[PBEsol+DMFT at 600 K] Fe2SiO4 (iron orthosilicate) (#122): relative contribution of one type of magnetic ion to the states at the poorer band edge (DMFT) = 0.00 %